With DFT (LDA), we obtain for NaLiSrSiO4 (I-4) (-3% biaxial strain in the (001) plane, other dimensions held) a one-third of the trace of the high-frequency dielectric tensor of 3.034, a n$_∞$ (orientational average) of 1.742 and a refractive index difference n$_e$ − n$_o$ of 0.024.
With r2SCAN+D3(BJ)-ATM, we obtain for Al5C3N (P63mc) (+3% biaxial strain in the (10-10) plane) a one-third of the trace of the high-frequency dielectric tensor of 6.658 and a n$_∞$ (orientational average) of 2.580.
Calculations on AuInSe$_2$ (P1, triclinic) with DFT-PBEsol yield a one-third of the trace of the high-frequency dielectric tensor of 10.08 and a n$_∞$ (orientational average) of 3.175.
With DFT-PBEsol, we obtain for MgZnS2 (Pna21) a one-third of the trace of the high-frequency dielectric tensor of 4.984 and a n$_∞$ (orientational average) of 2.232.
Calculations on thallium hexachloroplatinate (Fm-3m) with DFT-r2SCAN yield a one-third of the trace of the high-frequency dielectric tensor of 4.065, a n$_∞$ (orientational average) of 2.016 and a refractive index difference n$_e$ − n$_o$ of 0.000.
With DFT-PBEsol, we obtain for MgCdZnO$_3$ (P$\bar{3}$m1, trigonal) (-3% strain along [0001], no Poisson relaxation) (remark: doubtful) a one-third of the trace of the high-frequency dielectric tensor of 4.968 and a n$_∞$ (orientational average) of 2.229.